Computed values

We ran PBEsol+DMFT at 600 K, paramagnetic on Na2CrMoS4 (P3m1, no. 156) (double counting: following, kelvin: 600) and found that its Eg (DMFT, paramagnetic) is 0.6 eV, its maximum persistent local magnetic moment along one axis in the paramagnetic state (DMFT) is 3.1 μB and its maximum DMFT instantaneous local moment √⟨m_z²⟩ is 3.33 μB.
When Ta2FeH2 (I4/mmm, no. 139) (double counting: fixed, kelvin: 600) is calculated with PBEsol+DMFT at 600 K with a fixed double counting, paramagnetic, the Eg (DMFT, paramagnetic) is 0.0 eV, the DMFT mass enhancement is 3.1, the Sommerfeld parameter γ per f.u. in dynamical mean-field theory (DMFT) is 36.6 mJ/(mol K²), the maximum persistent local magnetic moment along one axis in the paramagnetic state (DMFT) is 1.2 μB and the maximum DMFT instantaneous local moment √⟨m_z²⟩ is 2.00 μB.
When Ta3Co5B2 (P4/mbm) (double counting: fixed, kelvin: 600) is calculated with PBEsol+DMFT at 600 K with a fixed double counting, paramagnetic, the Eg (DMFT, paramagnetic) is 0.0 eV, the DMFT mass enhancement is 1.6, the Sommerfeld parameter γ per f.u. in dynamical mean-field theory (DMFT) is 53.8 mJ/(mol K²), the maximum persistent local magnetic moment along one axis in the paramagnetic state (DMFT) is 0.5 μB and the maximum DMFT instantaneous local moment √⟨m_z²⟩ is 1.49 μB.
We ran PBEsol+DMFT at 600 K with a fixed double counting, paramagnetic on Ir2CoGe (I4/mmm) (double counting: fixed, kelvin: 600) and found that its Eg (DMFT, paramagnetic) is 0.0 eV, its DMFT mass enhancement is 2.3, its Sommerfeld parameter γ per f.u. in dynamical mean-field theory (DMFT) is 25.9 mJ/(mol K²), its maximum persistent local magnetic moment along one axis in the paramagnetic state (DMFT) is 1.1 μB and its maximum DMFT instantaneous local moment √⟨m_z²⟩ is 1.68 μB.
We ran PBEsol+DMFT at 600 K with a fixed double counting, paramagnetic on CoNi5Ir (Cm) (double counting: fixed, kelvin: 600) and found that its Eg (DMFT, paramagnetic) is 0.0 eV, its DMFT mass enhancement is 1.9, its Sommerfeld parameter γ per f.u. in dynamical mean-field theory (DMFT) is 63.9 mJ/(mol K²), its maximum persistent local magnetic moment along one axis in the paramagnetic state (DMFT) is 1.0 μB and its maximum DMFT instantaneous local moment √⟨m_z²⟩ is 1.67 μB.
We ran PBEsol+DMFT at 600 K, paramagnetic on Sr3Fe2SiO8 (Pmc21, no. 26) (double counting: following, kelvin: 600) and found that its Eg (DMFT, paramagnetic) is 2.5 eV, its maximum persistent local magnetic moment along one axis in the paramagnetic state (DMFT) is 4.6 μB and its maximum DMFT instantaneous local moment √⟨m_z²⟩ is 4.67 μB.
We ran PBEsol+DMFT at 600 K with a fixed double counting, paramagnetic on Ni8VS8 (Fm-3m, no. 225) (double counting: fixed, kelvin: 600) and found that its Eg (DMFT, paramagnetic) is 0.0 eV, its DMFT mass enhancement is 1.4, its Sommerfeld parameter γ per f.u. in dynamical mean-field theory (DMFT) is 15.0 mJ/(mol K²), its maximum persistent local magnetic moment along one axis in the paramagnetic state (DMFT) is 0.6 μB and its maximum DMFT instantaneous local moment √⟨m_z²⟩ is 2.04 μB.
When YCo3H2 (R-3m) is calculated with PBEsol+DMFT at 600 K with a fixed double counting, paramagnetic, the Eg (DMFT, paramagnetic) is 0.0 eV, the DMFT mass enhancement is 1.9, the Sommerfeld parameter γ per f.u. in dynamical mean-field theory (DMFT) is 33.0 mJ/(mol K²), the maximum DMFT instantaneous local moment √⟨m_z²⟩ is 1.56 μB and the maximum persistent local magnetic moment along one axis in the paramagnetic state (DMFT) is 0.6 μB.
We ran PBEsol+DMFT at 600 K with a fixed double counting, paramagnetic on Sc3Co2Si3 (Cmcm) and found that its Eg (DMFT, paramagnetic) is 0.0 eV, its DMFT mass enhancement is 1.2, its Sommerfeld parameter γ per f.u. in dynamical mean-field theory (DMFT) is 16.2 mJ/(mol K²), its maximum DMFT instantaneous local moment √⟨m_z²⟩ is 1.39 μB and its maximum persistent local magnetic moment along one axis in the paramagnetic state (DMFT) is 0.2 μB.
We ran PBEsol+DMFT at 600 K with a fixed double counting, paramagnetic on Na5Co2S5 (I4mm, no. 107) and found that its Eg (DMFT, paramagnetic) is 0.0 eV, its DMFT mass enhancement is 2.0, its Sommerfeld parameter γ per f.u. in dynamical mean-field theory (DMFT) is 32.1 mJ/(mol K²), its maximum DMFT instantaneous local moment √⟨m_z²⟩ is 1.79 μB and its maximum persistent local magnetic moment along one axis in the paramagnetic state (DMFT) is 1.0 μB.
We ran PBEsol+DMFT at 600 K with a fixed double counting, paramagnetic on V2Ni3Si (R-3m, no. 166) (double counting: fixed, kelvin: 600) and found that its Eg (DMFT, paramagnetic) is 0.0 eV, its DMFT mass enhancement is 1.8, its Sommerfeld parameter γ per f.u. in dynamical mean-field theory (DMFT) is 41.2 mJ/(mol K²), its maximum persistent local magnetic moment along one axis in the paramagnetic state (DMFT) is 1.0 μB and its maximum DMFT instantaneous local moment √⟨m_z²⟩ is 2.14 μB.
When Li2CrO3 (Immm, no. 71) (double counting: following, kelvin: 600) is calculated with PBEsol+DMFT at 600 K, paramagnetic, the Eg (DMFT, paramagnetic) is 0.0 eV, the DMFT mass enhancement is 3.8, the Sommerfeld parameter γ per f.u. in dynamical mean-field theory (DMFT) is 70.1 mJ/(mol K²), the maximum persistent local magnetic moment along one axis in the paramagnetic state (DMFT) is 1.9 μB and the maximum DMFT instantaneous local moment √⟨m_z²⟩ is 2.33 μB.
We ran PBEsol+DMFT at 600 K with no U on the anions and a fixed double counting, paramagnetic on Cs2Co2O5 (R-3m, no. 166) (double counting: fixed, kelvin: 600) and found that its Eg (DMFT, paramagnetic) is 0.0 eV, its DMFT mass enhancement is 1.8, its Sommerfeld parameter γ per f.u. in dynamical mean-field theory (DMFT) is 54.8 mJ/(mol K²), its maximum persistent local magnetic moment along one axis in the paramagnetic state (DMFT) is 1.0 μB and its maximum DMFT instantaneous local moment √⟨m_z²⟩ is 1.90 μB.
When Na2RuTaO6 (P21/c, no. 14) (double counting: following, kelvin: 600) is calculated with PBEsol+DMFT at 600 K, paramagnetic, the Eg (DMFT, paramagnetic) is 0.0 eV, the maximum persistent local magnetic moment along one axis in the paramagnetic state (DMFT) is 2.0 μB and the maximum DMFT instantaneous local moment √⟨m_z²⟩ is 2.44 μB.
We ran PBEsol+DMFT at 600 K with a fixed double counting, paramagnetic on FeBe3 (R-3m) (double counting: fixed, kelvin: 600) and found that its Eg (DMFT, paramagnetic) is 0.0 eV, its DMFT mass enhancement is 1.7, its Sommerfeld parameter γ per f.u. in dynamical mean-field theory (DMFT) is 9.7 mJ/(mol K²), its maximum persistent local magnetic moment along one axis in the paramagnetic state (DMFT) is 0.8 μB and its maximum DMFT instantaneous local moment √⟨m_z²⟩ is 1.68 μB.
When Sr2MnGe2O6N (P-421m, no. 113) (double counting: following, kelvin: 600) is calculated with PBEsol+DMFT at 600 K, paramagnetic, the Eg (DMFT, paramagnetic) is 2.1 eV, the maximum persistent local magnetic moment along one axis in the paramagnetic state (DMFT) is 3.9 μB and the maximum DMFT instantaneous local moment √⟨m_z²⟩ is 3.93 μB.
When Ti4CrMn6Fe (P-3m1) (double counting: fixed, kelvin: 600) is calculated with PBEsol+DMFT at 600 K with a fixed double counting, paramagnetic, the Eg (DMFT, paramagnetic) is 0.0 eV, the DMFT mass enhancement is 1.9, the Sommerfeld parameter γ per f.u. in dynamical mean-field theory (DMFT) is 90.6 mJ/(mol K²), the maximum persistent local magnetic moment along one axis in the paramagnetic state (DMFT) is 1.0 μB and the maximum DMFT instantaneous local moment √⟨m_z²⟩ is 2.32 μB.
When CoPd2Se4 (C2/m) (double counting: fixed, kelvin: 600) is calculated with PBEsol+DMFT at 600 K with a fixed double counting, paramagnetic, the Eg (DMFT, paramagnetic) is 0.0 eV, the DMFT mass enhancement is 1.3, the Sommerfeld parameter γ per f.u. in dynamical mean-field theory (DMFT) is 13.8 mJ/(mol K²), the maximum persistent local magnetic moment along one axis in the paramagnetic state (DMFT) is 0.4 μB and the maximum DMFT instantaneous local moment √⟨m_z²⟩ is 1.48 μB.
We ran PBEsol+DMFT at 600 K, paramagnetic on NiFe2F6 (C2/m, no. 12) (double counting: following, kelvin: 600) and found that its Eg (DMFT, paramagnetic) is 5.3 eV, its maximum persistent local magnetic moment along one axis in the paramagnetic state (DMFT) is 3.9 μB and its maximum DMFT instantaneous local moment √⟨m_z²⟩ is 3.93 μB.
When Tl2Co2Te2Cl (Cmmm, no. 65) (double counting: following, kelvin: 600) is calculated with PBEsol+DMFT at 600 K, paramagnetic, the Eg (DMFT, paramagnetic) is 0.0 eV, the DMFT mass enhancement is 6.2, the Sommerfeld parameter γ per f.u. in dynamical mean-field theory (DMFT) is 131.0 mJ/(mol K²), the maximum persistent local magnetic moment along one axis in the paramagnetic state (DMFT) is 1.7 μB and the maximum DMFT instantaneous local moment √⟨m_z²⟩ is 1.93 μB.
When Ti3Fe4Pd2Ga3 (P-3m1, no. 164) (double counting: fixed, kelvin: 600) is calculated with PBEsol+DMFT at 600 K with a fixed double counting, paramagnetic, the Eg (DMFT, paramagnetic) is 0.0 eV, the DMFT mass enhancement is 1.7, the Sommerfeld parameter γ per f.u. in dynamical mean-field theory (DMFT) is 35.3 mJ/(mol K²), the maximum persistent local magnetic moment along one axis in the paramagnetic state (DMFT) is 0.6 μB and the maximum DMFT instantaneous local moment √⟨m_z²⟩ is 1.84 μB.
When orthorhombic perovskite LaCrO3 (double counting: following, kelvin: 600) is calculated with PBEsol+DMFT at 600 K, paramagnetic, the Eg (DMFT, paramagnetic) is 2.5 eV, the maximum persistent local magnetic moment along one axis in the paramagnetic state (DMFT) is 2.9 μB and the maximum DMFT instantaneous local moment √⟨m_z²⟩ is 3.02 μB. In experiments on LaCrO3 (orthorhombic, Pnma), the optical gap is 3.4 eV (optical measurement).
When Ni9Bi (P-3, no. 147) (double counting: fixed, kelvin: 600) is calculated with PBEsol+DMFT at 600 K with a fixed double counting, paramagnetic, the Eg (DMFT, paramagnetic) is 0.0 eV, the DMFT mass enhancement is 2.0, the Sommerfeld parameter γ per f.u. in dynamical mean-field theory (DMFT) is 147.5 mJ/(mol K²), the maximum persistent local magnetic moment along one axis in the paramagnetic state (DMFT) is 0.3 μB and the maximum DMFT instantaneous local moment √⟨m_z²⟩ is 1.04 μB.
When Ni9Sn (Cmmm, no. 65) (u: 7.8, double counting: fixed, kelvin: 600) is calculated with PBEsol+DMFT at 600 K with U = 7.8 eV and a fixed double counting, paramagnetic, the Eg (DMFT, paramagnetic) is 0.0 eV, the DMFT mass enhancement is 2.0, the Sommerfeld parameter γ per f.u. in dynamical mean-field theory (DMFT) is 113.4 mJ/(mol K²), the maximum persistent local magnetic moment along one axis in the paramagnetic state (DMFT) is 0.3 μB and the maximum DMFT instantaneous local moment √⟨m_z²⟩ is 1.04 μB.
We ran PBEsol+DMFT at 600 K with a fixed double counting, paramagnetic on Ni2Pd4CuZn (I4/mmm) (double counting: fixed, kelvin: 600) and found that its Eg (DMFT, paramagnetic) is 0.0 eV, its maximum persistent local magnetic moment along one axis in the paramagnetic state (DMFT) is 0.7 μB and its maximum DMFT instantaneous local moment √⟨m_z²⟩ is 1.07 μB.
We ran PBEsol+DMFT at 600 K with a fixed double counting, paramagnetic on ThCo2Ni3 (P6/mmm, no. 191) (double counting: fixed, kelvin: 600) and found that its Eg (DMFT, paramagnetic) is 0.0 eV, its DMFT mass enhancement is 1.8, its Sommerfeld parameter γ per f.u. in dynamical mean-field theory (DMFT) is 59.5 mJ/(mol K²), its maximum persistent local magnetic moment along one axis in the paramagnetic state (DMFT) is 0.6 μB and its maximum DMFT instantaneous local moment √⟨m_z²⟩ is 1.52 μB.
We ran PBEsol+DMFT at 600 K with a fixed double counting, paramagnetic on YNi2O4 (I41/a, no. 88) (double counting: fixed, kelvin: 600) and found that its Eg (DMFT, paramagnetic) is 0.0 eV, its DMFT mass enhancement is 3.7, its Sommerfeld parameter γ per f.u. in dynamical mean-field theory (DMFT) is 48.8 mJ/(mol K²), its maximum persistent local magnetic moment along one axis in the paramagnetic state (DMFT) is 0.9 μB and its maximum DMFT instantaneous local moment √⟨m_z²⟩ is 1.36 μB.
We ran PBEsol+DMFT at 600 K, paramagnetic on Sr4MnO5 (Pmmm, no. 47) (double counting: following, kelvin: 600) and found that its Eg (DMFT, paramagnetic) is 0.0 eV, its maximum persistent local magnetic moment along one axis in the paramagnetic state (DMFT) is 4.1 μB and its maximum DMFT instantaneous local moment √⟨m_z²⟩ is 4.18 μB.
We ran PBEsol+DMFT at 600 K, paramagnetic on Mn5O8 (R-3m, no. 166) (double counting: following, kelvin: 600) (remark: probably too wide) and found that its Eg (DMFT, paramagnetic) is 2.6 eV.
When Lu2Co17 (R-3m, no. 166) (double counting: fixed, kelvin: 600) is calculated with PBEsol+DMFT at 600 K with a fixed double counting, paramagnetic, the Eg (DMFT, paramagnetic) is 0.0 eV, the DMFT mass enhancement is 2.1, the Sommerfeld parameter γ per f.u. in dynamical mean-field theory (DMFT) is 337.8 mJ/(mol K²), the maximum persistent local magnetic moment along one axis in the paramagnetic state (DMFT) is 0.9 μB and the maximum DMFT instantaneous local moment √⟨m_z²⟩ is 1.64 μB.
We ran PBEsol+DMFT at 600 K with a fixed double counting, paramagnetic on SrVMnB6 (Imm2, no. 44) (double counting: fixed, kelvin: 600) and found that its Eg (DMFT, paramagnetic) is 0.0 eV, its DMFT mass enhancement is 2.1, its Sommerfeld parameter γ per f.u. in dynamical mean-field theory (DMFT) is 25.3 mJ/(mol K²), its maximum persistent local magnetic moment along one axis in the paramagnetic state (DMFT) is 1.0 μB and its maximum DMFT instantaneous local moment √⟨m_z²⟩ is 2.15 μB.
When NaRuO2 (C2/m) (double counting: following, kelvin: 600) is calculated with PBEsol+DMFT at 600 K, paramagnetic, the Eg (DMFT, paramagnetic) is 0.0 eV, the DMFT mass enhancement is 2.4, the Sommerfeld parameter γ per f.u. in dynamical mean-field theory (DMFT) is 50.0 mJ/(mol K²), the maximum persistent local magnetic moment along one axis in the paramagnetic state (DMFT) is 0.7 μB and the maximum DMFT instantaneous local moment √⟨m_z²⟩ is 1.38 μB.